Computed values

r2SCAN gives monoclinic Cu2ZnIn2S5 (space group Cm) a m_e* of 0.13 m0.
HSE06+D3 predicts that tetragonal XeCl2 (space group I4/mmm) has a wavenumber of the lowest-lying optical phonon at the Brillouin zone centre (negative if imaginary) of 44.04 cm-1.
HSE06 gives Ir(In) in a-In–Ga–Zn–O (14.3 at.% In, 14.3 at.% Ga, 14.3 at.% Zn and 57.1 at.% O) (remark: this method missed its lab check; a learned potential made the glass) a std. dev. over sites, vertical level vs. VBM, +2 → +1 of 0.34 eV, a std. dev. over sites, vertical level vs. VBM, +1 → +2 of 0.31 eV, a std. dev. over sites, vertical level vs. VBM, 0 → +1 of 0.34 eV, a std. dev. over sites, vertical level vs. VBM, -1 → 0 of 0.21 eV and a std. dev. over sites, vertical level vs. VBM, -2 → -1 of 0.36 eV.
r²SCAN+U predicts that orthorhombic CsBaTiF6 (space group Imma) has an onset of opposite-spin states below the top of the valence band of 3.60 eV and a conduction band edge splitting ΔE_c between spin channels of 0.63 eV.
r2SCAN gives monoclinic Zr4Rh3Ge (space group Pm) a mean atomic volume of 18.5 A^3/atom.
r²SCAN+U+rVV10 gives monoclinic NaLiFeI5 (space group C2/c) an average Na Bader charge of 0.89 e, an average Li Bader charge of 0.91 e, an average Fe Bader charge of 1.13 e and an average I Bader charge of -0.59 e.
HSE06 gives wurtzite CdO a calculated energy gap of 0.88 eV. Experimentally, CdO (Fm-3m) has an optical gap of 2.1 eV (mostly optical data, may exceed electronic gap).
r²SCAN+rVV10 gives monoclinic Sr3Si2P4 (space group C2/c) (T = 300 K) a percentage ratio of third-order to harmonic forces under classical thermal sampling of 18, a four-phonon percentage of the total scattering rate of heat-carrying phonons of 7 and a coherence contribution to lattice thermal conductivity in percent of 4.
SevenNet-0 (machine-learned potential) predicts that Cd4Hg2S3TeSe2 (space group Cm) (-2.4% biaxial strain in the (001) plane) has a wavenumber of the lowest-lying optical phonon at the Brillouin zone centre (negative if imaginary) of 19.51 cm-1.
r2SCAN predicts that monoclinic CuAlSTe (space group Cc) (under biaxial strain of +3% in the (001) plane) has a wavenumber of the lowest-lying optical phonon at the Brillouin zone centre (negative if imaginary) of 69.76 cm-1, an average electronic part of the relative permittivity of 7.466 and a static refractive index n(0) averaged over directions of 2.732.
r²SCAN+rVV10 gives FrRb2As (space group Cmcm) a density of states at the Fermi energy including spin-orbit interaction of 0.10 per eV per atom.
r²SCAN+rVV10 predicts that Rb2CeCl4F2 (space group C2/m) has a V_zz at the Rb nucleus of 2.36 ×10²¹ V/m², a quadrupole asymmetry parameter for rubidium of 0.92, a magnitude of the Rb quadrupole coupling constant of 7.62 MHz, a highest zero-field quadrupole resonance frequency of the Rb nuclei of 4.31 MHz, a V_zz at the Ce nucleus of -19.7 ×10²¹ V/m² and a quadrupole asymmetry parameter for cerium of 0.23.
SOGGA11 predicts that rhombohedral K3AuSeS (space group R3c) (remark: doubtful: it includes the strain energy of another functional's geometry) has an E_f of -0.73 eV per atom.
r2SCAN predicts that trigonal Y6MnSi2S14 (space group P3) (T = 300 K) has a lattice thermal conductivity along the a axis of 1.9 W/m-K, a LTC along the b-axis of 1.9 W/m-K and a κ_L along c of 2.0 W/m-K.
r2SCAN predicts that monoclinic RbBiCl3F (space group Cm) has a bulk elastic modulus of 16 GPa.
r²SCAN+rVV10 gives amorphous hafnium zirconium oxynitride (Zr/(Hf+Zr) = 0.47, N/(N+O) = 0.13) (remark: a learned potential made the glass) an ε_∞ of 5.02 and a static permittivity ε_s of 24.7.
r²SCAN and r²SCAN+rVV10 gives rhombohedral CaBi2Te4 (space group R-3m) a static dielectric constant ε_0 of 36.7.
r2SCAN gives tetragonal LaMgSi (space group P4/nmm) a saturation magnetisation μ_0M_s of 0.13 T and a degree of spin polarisation at the Fermi energy of 0.0 %.
r2SCAN gives neutral O(i) in tetragonal Ir4Zn3Si (space group I4/mmm) (32 atoms/cell) a near-Fermi-level density of states (DOS, window half-width ≈ 0.4 eV) of 0.295 states/eV per atom.
GAM predicts that triclinic RbSnAlF6 (space group P1) has an average electronic part of the relative permittivity of 2.386 and a static refractive index n(0) averaged over directions of 1.545.
r²SCAN+rVV10 gives triclinic C20H20N4O6S2 (space group P-1) an average Bader volume of C of 10.1 Å³, an average Bader volume of H of 4.8 Å³, an average Bader volume of O of 17.8 Å³, an average Bader volume of N of 15.3 Å³ and an average Bader volume of S of 5.1 Å³.
HSE06 gives C on O's site in Y2Mo4O15 (space group P21/c) (site 4e at 0.26 0.64 0.38) (remark: further charges may be stable) a (+/0) level relative to the valence band maximum of 3.31 eV, a (+/0) level's depth below the conduction band minimum of 1.49 eV, a (0/2-) level relative to the valence band maximum of 4.12 eV and a (0/2-) level's depth below the conduction band minimum of 0.68 eV.
HSE06 with spin–orbit coupling gives hole carriers in hexagonal Ba(BF4)(PF6) (space group P-62m) (remark: The holes are so heavy that they may hop rather than move in bands, which the calculation assumes) an absolute Seebeck coefficient S(T = 900 K) at doping level N = 1e+18 cm⁻³ of 885 μV K⁻¹, an absolute Seebeck coefficient S(T = 900 K) at doping level N = 1e+19 cm⁻³ of 686 μV K⁻¹, an absolute Seebeck coefficient S(T = 900 K) at doping level N = 1e+20 cm⁻³ of 488 μV K⁻¹ and an absolute Seebeck coefficient S(T = 900 K) at doping level N = 1e+21 cm⁻³ of 290 μV K⁻¹.
r2SCAN gives monoclinic CaPt3Si2 (space group C2/m) an average Ca Bader charge of 1.43 e, an average Pt Bader charge of -1.15 e and an average Si Bader charge of 1.01 e.
r2SCAN gives rhombohedral LuInO3 (space group R-3) a modulus of rigidity (G) of 69 GPa and a Young's modulus of 182 GPa.
LDA predicts that trigonal In2AlAs2Sb (space group P3m1) (remark: without LO-TO splitting) has a highest phonon wavenumber at q = 0 (without LO–TO splitting) of 314 cm-1.
LDA gives a neutral Sn vacancy (next to 4 Si) in SnSi4C (space group Cm) (36-atom cell) a near-Fermi-level density of states (DOS, window half-width ≈ 0.4 eV) of 0.223 states/eV per atom.
r²SCAN+rVV10 gives C15H10ClFO3S (space group P-1) a d_NN(C–H) of 1.08 angstrom, a d_NN(C–F) of 1.34 angstrom, a d_NN(C–O) of 1.36 angstrom, a first-neighbor distance r(C–C) of 1.37 angstrom, a d_NN(O–S) of 1.44 angstrom and a d_NN(C–Cl) of 1.74 angstrom.
vdW-DF2 predicts that CS2 (space group P42/mnm) has a calculated energy gap of 2.69 eV.
r²SCAN+rVV10 with HSE06 band edges predicts that RbDyS2(0001) on a BaNiF6(11-20) substrate (remark: 4f levels left out) has a valence band step from BaNiF6 to RbDyS2 of 3.24 eV and a conduction band step from BaNiF6 to RbDyS2 of 2.40 eV.
r2SCAN predicts that monoclinic Nb4Mn2In5 (space group P2/m) has a V_zz at the Mn nucleus of -3.88 ×10²¹ V/m², a quadrupole asymmetry parameter for manganese of 0.56, a magnitude of the Mn quadrupole coupling constant of 31.0 MHz and a highest zero-field quadrupole resonance frequency of the Mn nuclei of 8.82 MHz.
r2SCAN predicts that Ir-193 Mossbauer data on tetragonal Ca2Ni3IrSi4 (space group P-4m2) has an isomer shift (IS) at the Ir site relative to Ir metal of 0.58 mm/s.